DFT results

compound  symmetry  theory  remark  magnetic moment [μB per formula unit]
Ba<sub>2</sub>TiO<sub>4</sub>  P2<sub>1</sub>/c  r²SCAN  -  0.00
Sr<sub>23</sub>MgHf<sub>4</sub>O<sub>32</sub>  Cmmm  r²SCAN  -  0.00
Sr<sub>4</sub>N<sub>2</sub>ICl  R-3m  r2SCAN+rVV10  -  0.00
HfSeS  I4/m  r2SCAN+rVV10  -  0.00
GaTa<sub>3</sub>O<sub>9</sub>  Pmma  HSE06  -  0.00
Li<sub>16</sub>Ta<sub>15</sub>SbO<sub>48</sub>  Cm  r2SCANh  -  0.00
AgFeSb  P4/nmm  LDA  another spin order may be lower  2.34
V4P3S  P63/mmc  r²SCAN  -  0.21